First-principles data

r²SCAN+rVV10 gives Ba7Bi2SbO2 (I4/mmm) a shortest Ba–O bond length of 2.67 angstrom, a shortest Ba–Bi bond length of 3.53 angstrom and a shortest Ba–Sb bond length of 3.77 angstrom.

r²SCAN gives Na2SmSbS4 (No. 10) a shortest Sb–S bond length of 2.76 angstrom, a shortest Sm–S bond length of 2.80 angstrom and a shortest Na–S bond length of 2.91 angstrom.

r²SCAN predicts that Ba3SrTa2O9 (P-3m1) has a shortest Ta–O bond length of 1.90 angstrom, a shortest Sr–O bond length of 2.38 angstrom and a shortest Ba–O bond length of 2.92 angstrom.

r²SCAN predicts that intermetallic RhCu5Au4 (No. 123) has a shortest Rh–Cu bond length of 2.58 angstrom and a shortest Cu–Au bond length of 2.69 angstrom.

r²SCAN gives RbAg2ZnF5 (rubidium silver zinc fluoride) (No. 71) a shortest Zn–F bond length of 2.00 angstrom, a shortest Ag–F bond length of 2.37 angstrom and a shortest Rb–F bond length of 2.94 angstrom.

r²SCAN gives Pd14CuAs (palladium copper arsenide) (No. 38) a shortest Pd–As bond length of 2.54 angstrom, a shortest Pd–Cu bond length of 2.58 angstrom and a shortest Pd–Pd bond length of 2.68 angstrom.

r²SCAN gives SrCaZn2 (R3m) a shortest Zn–Zn bond length of 2.56 angstrom, a shortest Ca–Zn bond length of 3.12 angstrom and a shortest Sr–Zn bond length of 3.32 angstrom.

r²SCAN predicts that Sc(SeO3)Br (No. 62) has a shortest Se–O bond length of 1.68 angstrom, a shortest Sc–O bond length of 2.04 angstrom and a shortest Sc–Br bond length of 2.76 angstrom.

r²SCAN+rVV10 predicts that Cs6SF4 (No. 63) has a shortest Cs–F bond length of 2.88 angstrom and a shortest Cs–S bond length of 3.30 angstrom.

r²SCAN predicts that Hf3CTe (No. 63) has a shortest Hf–C bond length of 2.26 angstrom and a shortest Hf–Te bond length of 2.89 angstrom.

r²SCAN predicts that Hf2ZrNi2Pd2As4 (No. 6) has a shortest Ni–As bond length of 2.36 angstrom, a shortest Pd–As bond length of 2.47 angstrom, a shortest Zr–As bond length of 2.60 angstrom and a shortest Hf–As bond length of 2.70 angstrom.

r²SCAN gives Ba2NiPtN (barium nickel platinum nitride) (No. 123) a shortest Ni–N bond length of 1.77 angstrom, a shortest Ba–N bond length of 2.83 angstrom and a shortest Ba–Pt bond length of 3.34 angstrom.

r²SCAN predicts that intermetallic LaMg4Sn2 (No. 136) has a shortest Mg–Sn bond length of 2.90 angstrom and a shortest La–Sn bond length of 3.42 angstrom.

r²SCAN gives intermetallic ScMg4Zn5 (No. 123) a shortest Mg–Zn bond length of 2.82 angstrom and a shortest Sc–Zn bond length of 2.88 angstrom.

r²SCAN+rVV10 predicts that Sr6As2PCl3 (No. 12) has a shortest Sr–P bond length of 2.99 angstrom, a shortest Sr–As bond length of 3.04 angstrom and a shortest Sr–Cl bond length of 3.20 angstrom.

r²SCAN+U predicts that ZnFeO(PO4) (No. 9) has a shortest P–O bond length of 1.53 angstrom, a shortest Zn–O bond length of 1.85 angstrom and a shortest Fe–O bond length of 1.88 angstrom.

r²SCAN gives Rb2Zn3PuF12 (rubidium zinc plutonium fluoride) (No. 166) a shortest Zn–F bond length of 1.99 angstrom, a shortest Pu–F bond length of 2.27 angstrom and a shortest Rb–F bond length of 2.73 angstrom.

r²SCAN+rVV10 predicts that Li2Ge3I8 (No. 12) has a shortest Li–I bond length of 2.85 angstrom and a shortest Ge–I bond length of 2.92 angstrom.

r²SCAN+rVV10 gives PmH2Br (P-3m1) a shortest Pm–H bond length of 2.25 angstrom and a shortest Pm–Br bond length of 2.98 angstrom.

r²SCAN gives intermetallic Sc3MgZn2 (No. 123) a shortest Sc–Zn bond length of 2.86 angstrom and a shortest Sc–Mg bond length of 3.15 angstrom.

r²SCAN gives Ba6Ag16N (barium silver nitride) (No. 229) a shortest Ba–N bond length of 2.77 angstrom and a shortest Ag–Ag bond length of 2.85 angstrom.

r²SCAN gives DyHoCF2 (No. 156) a shortest Ho–F bond length of 2.36 angstrom, a shortest Dy–F bond length of 2.38 angstrom and a shortest Ho–C bond length of 2.50 angstrom.

r²SCAN gives K3CaHP2O8 (No. 12) a shortest H–O bond length of 1.21 angstrom, a shortest P–O bond length of 1.53 angstrom, a shortest Ca–O bond length of 2.31 angstrom and a shortest K–O bond length of 2.67 angstrom.

r²SCAN+U predicts that PaPu4O10 (I4/m) has a shortest Pa–O bond length of 2.30 angstrom and a shortest Pu–O bond length of 2.34 angstrom.

r²SCAN gives Pr21Fe8C12Bi7 (No. 225) a shortest Fe–C bond length of 1.92 angstrom, a shortest Pr–C bond length of 2.55 angstrom and a shortest Pr–Bi bond length of 3.41 angstrom.

r²SCAN gives intermetallic HfAu4Zn5 (No. 123) a shortest Au–Zn bond length of 2.69 angstrom and a shortest Hf–Zn bond length of 2.89 angstrom.

r²SCAN gives intermetallic Y2CuGa5 (No. 107) a shortest Cu–Ga bond length of 2.49 angstrom and a shortest Y–Ga bond length of 2.98 angstrom.

r²SCAN predicts that La3Ag2Au9 (Immm) has a shortest Au–Au bond length of 2.70 angstrom, a shortest Ag–Au bond length of 2.81 angstrom and a shortest La–Au bond length of 3.24 angstrom.

r²SCAN gives K3ScZr2S6 (potassium scandium zirconium sulfide) (No. 12) a shortest Sc–S bond length of 2.62 angstrom, a shortest Zr–S bond length of 2.62 angstrom and a shortest K–S bond length of 3.11 angstrom.

r²SCAN predicts that RhPdSn4 (P4/mmm) has a shortest Rh–Sn bond length of 2.76 angstrom and a shortest Pd–Sn bond length of 2.79 angstrom.

r²SCAN+rVV10 predicts that K2BaCeBr8 (potassium barium cerium bromide) (No. 47) has a shortest Ce–Br bond length of 2.89 angstrom, a shortest K–Br bond length of 3.23 angstrom and a shortest Ba–Br bond length of 3.24 angstrom.

r²SCAN predicts that intermetallic La6FeIn2 (No. 139) has a shortest La–Fe bond length of 2.51 angstrom and a shortest La–In bond length of 3.67 angstrom.